Computed values

According to r2SCAN, tetragonal Cu₂BeO₂ [I4/mmm, No. 139] has a mean energy of the longitudinal polar phonons of 94 meV, an electronic permittivity behind the polarons of 4.47 and a static permittivity behind the polarons of 5.5.

According to r2SCAN, Ti3Mo2Si3 [Amm2] has a states at the Fermi level per eV per atom of its element (Ti 3d) of 0.76, a states at the Fermi level per eV per atom of its element (Mo 4d) of 0.92 and a states at the Fermi level per eV per atom of its element (Si 3p) of 0.094.

At the r2SCAN+rVV10 and r2SCAN level, tetragonal Ba₃Hf₂S₇ [I4/mmm, No. 139] shows an electron Frohlich coupling of 1.51, an electron polaron binding of 52 meV, an electron polaron mass of 0.45 m_e, a hole Frohlich coupling of 2.45, a hole polaron binding of 85 meV and a hole polaron mass of 1.5 m_e.

At the TPSS level, YbAgRuSi2 [F222] shows a density of states within about 0.4 eV of the Fermi level of 0.536 states/eV per atom.